Calculated properties

[r2SCAN] D019 Fe3Ge [P63/mmc]: net magnetic moment μ = 1.91 μB per atom [observed: saturation moment per atom = 1.65 μB (hexagonal D0_19 (ε), 0 K)]
[r2SCAN+rVV10] MgPdInSb3 [Cm]: net magnetic moment μ = 0.00 μB per atom
[r2SCAN] MnRu3Ir12 [P4/mmm]: net magnetic moment μ = 0.17 μB per atom
[r2SCAN] YTi2Zn9 [R-3m]: net magnetic moment μ = 0.25 μB per atom
[r2SCAN] Mo2Cr3Fe [R-3m]: net magnetic moment μ = 0.00 μB per atom
[MN15-L] infinite-layer LaNiO2 (remark: doubtful): net magnetic moment μ = 0.17 μB per atom
[r2SCAN] Fe5NiGa6 [Cmmm]: net magnetic moment μ = 0.20 μB per atom
[r2SCAN] MgNb [P4/nmm]: net magnetic moment μ = 0.00 μB per atom